Calculated properties

tetragonal Cr-Zn-Ga compound CrZn2Ga (P4/mmm) by r2SCAN => energy above the convex hull 37 meV per atom, E_coh per atom 2.38 eV atom⁻¹, Fermi-level density of states 0.28 per eV per atom, bare linear specific-heat coefficient γb 2.60 mJ/(mol K²), crystal density 7.32 g/cm³
Ba3Zn4Ga4 (Immm) by r2SCAN => energy above the convex hull 62 meV per atom, E_coh per atom 2.49 eV atom⁻¹, Fermi-level density of states 0.67 per eV per atom, bare linear specific-heat coefficient γb 17.3 mJ/(mol K²), crystal density 5.64 g/cm³
trigonal MgMnAsO6 (P-31c) by r2SCAN+U => energy above the convex hull 100 meV per atom, Fermi-level density of states 0.37 per eV per atom, bare linear specific-heat coefficient γb 7.74 mJ/(mol K²), crystal density 4.66 g/cm³
hexagonal Hf-Pd-Al compound Hf3Pd3Al2 (P6_3/mcm) by r2SCAN => energy above the convex hull 5 meV per atom, E_coh per atom 5.56 eV atom⁻¹, Fermi-level density of states 0.50 per eV per atom, bare linear specific-heat coefficient γb 9.44 mJ/(mol K²), crystal density 10.83 g/cm³, formation energy per atom including spin-orbit coupling -0.743 eV atom⁻¹
RhSnSb (P21/c) by r2SCAN => energy above the convex hull 69 meV per atom, E_coh per atom 4.14 eV atom⁻¹, Fermi-level density of states 0.48 per eV per atom, bare linear specific-heat coefficient γb 3.42 mJ/(mol K²), crystal density 8.75 g/cm³, formation energy per atom including spin-orbit coupling -0.384 eV atom⁻¹
orthorhombic Sc-Ni-Al compound Sc3Ni3Al (Cmcm) by r2SCAN => energy above the convex hull 29 meV per atom, E_coh per atom 4.76 eV atom⁻¹, Fermi-level density of states 0.57 per eV per atom, bare linear specific-heat coefficient γb 9.38 mJ/(mol K²), crystal density 4.96 g/cm³
monoclinic Ba-Ir-Ag-Au compound Ba8IrAgAu2 (P2/m) by r2SCAN => energy above the convex hull 8 meV per atom, E_coh per atom 3.16 eV atom⁻¹, Fermi-level density of states 0.61 per eV per atom, bare linear specific-heat coefficient γb 17.3 mJ/(mol K²), crystal density 5.21 g/cm³, formation energy per atom including spin-orbit coupling -0.383 eV atom⁻¹
Mg6MnCrO8 (P4/mmm) by r2SCAN+U => energy above the convex hull 98 meV per atom, Fermi-level density of states 0.05 per eV per atom, bare linear specific-heat coefficient γb 1.8 mJ/(mol K²), crystal density 4.06 g/cm³
rhombohedral Sr-In-Al compound Sr5InAl8 (R-3m) by r2SCAN => energy above the convex hull 23 meV per atom, E_coh per atom 3.18 eV atom⁻¹, Fermi-level density of states 0.49 per eV per atom, bare linear specific-heat coefficient γb 16.2 mJ/(mol K²), crystal density 3.54 g/cm³
cubic Ti-Fe-Cu compound Ti2FeCu (Fm-3m) by r2SCAN => energy above the convex hull 53 meV per atom, E_coh per atom 4.61 eV atom⁻¹, Fermi-level density of states 0.70 per eV per atom, bare linear specific-heat coefficient γb 6.60 mJ/(mol K²), crystal density 6.43 g/cm³
triclinic Y-Fe-Al compound Y3Fe2Al4 (P-1) by r2SCAN => energy above the convex hull 35 meV per atom, E_coh per atom 4.38 eV atom⁻¹, Fermi-level density of states 0.63 per eV per atom, bare linear specific-heat coefficient γb 13.32 mJ/(mol K²), crystal density 4.68 g/cm³
tetragonal Y-Pt-In compound YPt2In7 (I4/mmm) by r2SCAN => energy above the convex hull 59 meV per atom, E_coh per atom 3.76 eV atom⁻¹, Fermi-level density of states 0.37 per eV per atom, bare linear specific-heat coefficient γb 8.8 mJ/(mol K²), crystal density 9.17 g/cm³, formation energy per atom including spin-orbit coupling -0.517 eV atom⁻¹
tetragonal Pd5SnSb (palladium tin antimonide) (P4/mmm) by r2SCAN => energy above the convex hull 10 meV per atom, E_coh per atom 4.23 eV atom⁻¹, Fermi-level density of states 0.39 per eV per atom, bare linear specific-heat coefficient γb 6.44 mJ/(mol K²), crystal density 10.56 g/cm³, formation energy per atom including spin-orbit coupling -0.465 eV atom⁻¹
Ba3FeS5 (Pnma) by r2SCAN+rVV10 => energy above the convex hull 16 meV per atom, E_coh per atom 4.81 eV atom⁻¹, Fermi-level density of states 0.24 per eV per atom, bare linear specific-heat coefficient γb 5.13 mJ/(mol K²), crystal density 4.34 g/cm³
orthorhombic Ti3Ge (titanium germanide) (Pmmn) by r2SCAN => energy above the convex hull 66 meV per atom, E_coh per atom 4.92 eV atom⁻¹, Fermi-level density of states 0.62 per eV per atom, bare linear specific-heat coefficient γb 5.80 mJ/(mol K²), crystal density 5.61 g/cm³
tetragonal AgMn4O8 (silver manganese oxide) (I4/m) by r2SCAN => energy above the convex hull 15 meV per atom, E_coh per atom 4.80 eV atom⁻¹, Fermi-level density of states 0.32 per eV per atom, bare linear specific-heat coefficient γb 9.8 mJ/(mol K²), crystal density 5.67 g/cm³